DFT results

According to SevenNet-l3i5+D3(BJ) (machine-learned potential), BiSbSTe2 (Cm, #8) has a conventional cell volume (Z = 2) of 293.7 Å³.

According to GGA-PBEsol, CoIrRuNb (Pmmm, #47) has a conventional cell volume (Z = 1) of 54.19 Å³.

According to PET-OMat-S (machine-learned potential), CoFe5 (Cmmm, #65) has a conventional cell volume of 138.2 Å³ and a number of atoms in the cell of 12.

According to r²SCAN+rVV10, SnPb4GeBr12 (C2/m, #12) has a conventional cell volume of 1218 Å³, a number of formula units Z of 2 and a volume per atom of 33.84 Å³.

At the GGA-PBEsol level, AlScN2 (P3m1, #156) shows a conventional cell volume of 49.02 Å³ and a number of formula units Z of 1.

According to r²SCAN+rVV10, SnCdAsP (Cc, #9) has a conventional cell volume (Z = 4) of 424.3 Å³ and a volume per atom of 26.52 Å³.

At the r²SCAN level, PdCs2H2 (Pnnm, #58) shows a conventional cell volume of 327.1 Å³ and a number of formula units Z of 2.

At the MS-PBEl level, Al3Cu3NbTa (P4mm, #99) shows a conventional cell volume of 117.4 Å³, a number of formula units Z of 1 and a volume per atom of 14.67 Å³.

According to SG4, In3AgAu2Ca3 (P-62m, #189) has a conventional cell volume of 207.9 Å³ and a number of atoms in the cell of 9.

According to GGA-PBEsol, MoHf4N4 (I4/m, #87) has a conventional cell volume of 217.8 Å³ and a number of atoms in the cell of 18.

According to PBE+SOC, lithium fluoride has a conventional cell volume of 68.52 Å³ and a number of formula units Z of 4.

According to SevenNet-0+D3(BJ) (machine-learned potential), Hf2CaBaO6 (I-42m, #121) has a conventional cell volume of 274.3 Å³ and a number of atoms in the cell of 20.

According to optPBE-vdW, Rh2MgSi (P4/mmm, #123) has a conventional cell volume of 56.31 Å³, a number of formula units Z of 1 and a volume per atom of 14.08 Å³.

According to SevenNet-0 (machine-learned potential), WHfO5 (Amm2, #38) has a conventional cell volume (14 atoms) of 204.3 Å³.

At the r²SCAN+D3(BJ) level, Se2S (C2, #5) (remark: doubtful: it relaxed to a cell whose proportions differ from the given one's by over 8%) shows a conventional cell volume of 158.0 Å³ and a number of formula units Z of 2.

According to r²SCAN, PdBi2 (Fm-3m, #225) has a conventional cell volume of 315.4 Å³, a number of atoms in the cell of 12 and a volume per atom of 26.28 Å³.

At the r²SCAN+rVV10 level, Cr2Se2IBr (P3m1, #156) shows a conventional cell volume of 146.6 Å³, a number of atoms in the cell of 6 and a volume per atom of 24.43 Å³.

According to LDA, TlAuAsCl (P3m1, #156) (remark: doubtful: it relaxed to a cell whose proportions differ from the given one's by over 8%) has a conventional cell volume of 113.9 Å³ and a number of formula units Z of 1.

According to vdW-DF-cx, thallium bismuth telluride (R-3m, #166) has a conventional cell volume (hexagonal axes, 12 atoms) of 409.9 Å³.

According to GGA-PBEsol, Ni2SrGe2 (I4/mmm, #139) has a conventional cell volume of 173.0 Å³ and a number of atoms in the cell of 10.

According to r²SCAN, TaRhNi2 (I-4m2) has a conventional cell volume (8 atoms) of 103.7 Å³.

At the r²SCAN level, GaVRu2 (P4/mmm, #123) shows a conventional cell volume of 160.0 Å³ and a number of atoms in the cell of 12.

According to GGA-PBEsol, Ni6MnTiSc4 (P-3m1, #164) has a conventional cell volume (12 atoms) of 168.3 Å³ and a volume per atom of 14.02 Å³.

At the LDA level, TaTi (Cmmm, #65) shows a conventional cell volume (4 atoms) of 66.11 Å³.